Simulation summary

Ca2 Ge1 Si1 (space group P21/m) by DFT (r2SCAN) => L* 70, CIELAB a* -5, CIELAB b* -4, C* (CIELAB color) 6
Co1 La1 Y3 (space group Pm-3m) by DFT (r2SCAN) => L* 78, CIELAB a* 2, CIELAB b* -2, C* (CIELAB color) 2
Al3 Au1 Ca1 (space group I4mm) by DFT (r2SCAN) => L* 81, CIELAB a* 1, CIELAB b* 1, C* (CIELAB color) 1
V3 W1 Zr2 (space group R-3m) by DFT (r2SCAN) => L* 83, CIELAB a* -1, CIELAB b* 1, C* (CIELAB color) 2
Cu2 Ge1 P1 Sr1 (space group I4mm) by DFT (r2SCAN) => L* 69, CIELAB a* 3, CIELAB b* -2, C* (CIELAB color) 3
Cu4 Sc1 Y1 (space group Immm) by DFT (r2SCAN) => L* 82, CIELAB a* 11, CIELAB b* 18, C* (CIELAB color) 22
Ga3 Ir1 La3 Pt2 (space group P-62m) by DFT (r2SCAN) => L* 74, CIELAB a* 0.00, CIELAB b* 3, C* (CIELAB color) 3
Au1 Rh2 Ti2 (space group P4/mbm) by DFT (r2SCAN) => L* 78, CIELAB a* 1, CIELAB b* 2, C* (CIELAB color) 2
Au1 Ba2 In4 Zn3 (space group P-4m2) by DFT (r2SCAN) => L* 80, CIELAB a* 2, CIELAB b* 2, C* (CIELAB color) 3
Cu1 Ru1 Zr3 (space group Cmcm) by DFT (r2SCAN) => L* 80, CIELAB a* 1, CIELAB b* 4, C* (CIELAB color) 4
TiTaTe4 (space group C2/m) by r²SCAN+rVV10 => L* 63, CIELAB a* 4, CIELAB b* -2, C* (CIELAB color) 4
Au1 Ca1 Sn1 Y1 (space group F-43m) by DFT (r2SCAN) => L* 77, CIELAB a* -2, CIELAB b* -2, C* (CIELAB color) 2
Ga4 Ir1 Rh1 (space group I41/amd) by DFT (r2SCAN) => L* 80, CIELAB a* 3, CIELAB b* 8, C* (CIELAB color) 9
Y5Ir4Cu (space group P4/mmm) by DFT (r2SCAN) => L* 77, CIELAB a* 8, CIELAB b* 20, C* (CIELAB color) 22
Fe1 La1 P1 (space group P4/nmm) by r²SCAN+rVV10 => L* 75, CIELAB a* -2, CIELAB b* 6, C* (CIELAB color) 7
Au1 Cu1 F4 (space group I4/mcm) by DFT (r2SCAN) => L* 37, CIELAB a* 9, CIELAB b* 20, C* (CIELAB color) 22
Al2 Ba2 Ge2 P1 (space group C2/m) by DFT (r2SCAN) => L* 67, CIELAB a* 1, CIELAB b* -4, C* (CIELAB color) 4
Ag4 Bi3 In1 S8 (space group R-3m) by DFT (r2SCAN) => L* 74, CIELAB a* -3, CIELAB b* -5, C* (CIELAB color) 6
As1 Ba1 Bi1 Pt1 (space group Cmcm) by r²SCAN+rVV10 => L* 72, CIELAB a* 3, CIELAB b* 6, C* (CIELAB color) 7
double perovskite Sr2MgReO6 by DFT (r2SCAN) => L* 44, CIELAB a* 0.00, CIELAB b* -9, C* (CIELAB color) 9
Co1 Pt2 Zr1 (space group P4/mmm) by DFT (r2SCAN) => L* 82, CIELAB a* 2, CIELAB b* 1, C* (CIELAB color) 2
Hf5 Ir1 Ru4 (space group P4/mmm) by DFT (r2SCAN) => L* 74, CIELAB a* 2, CIELAB b* 3, C* (CIELAB color) 4
Mg8Pd2Ga (space group Cm) by DFT (r2SCAN) => L* 90, CIELAB a* -1, CIELAB b* 1, C* (CIELAB color) 2
Cu1 S3 Sc1 Tl1 (space group P21/m) by DFT (r2SCAN) => L* 53, CIELAB a* 7, CIELAB b* -10, C* (CIELAB color) 12
Al1 Ru3 Sc4 (space group P4/mmm) by DFT (r2SCAN) => L* 74, CIELAB a* 1, CIELAB b* 4, C* (CIELAB color) 4
Cu2 Ge1 Hg1 Se3 Te1 (space group Cm) by r²SCAN+rVV10 => L* 62, CIELAB a* 1, CIELAB b* 0.00, C* (CIELAB color) 1
Rh1 Zn2 (space group Pnma) by DFT (r2SCAN) => L* 79, CIELAB a* 1, CIELAB b* 5, C* (CIELAB color) 6
Bi1 Te1 Y1 (space group P4/nmm) by r²SCAN+rVV10 => L* 65, CIELAB a* 2, CIELAB b* -9, C* (CIELAB color) 9
Ni9 Ti2 Y1 (space group P4/mmm) by DFT (r2SCAN) => L* 84, CIELAB a* 0.00, CIELAB b* 0.00, C* (CIELAB color) 0.00
Tb2Pd2In (space group P4/mbm) by DFT (r2SCAN) => L* 75, CIELAB a* 2, CIELAB b* 0.00, C* (CIELAB color) 2
V3Mo2Fe (space group P4/mmm) by DFT (r2SCAN) => L* 82, CIELAB a* 0.00, CIELAB b* 3, C* (CIELAB color) 3
Ag6Ga3Al2 (space group R-3m) by DFT (r2SCAN) => L* 91, CIELAB a* -1, CIELAB b* 1, C* (CIELAB color) 1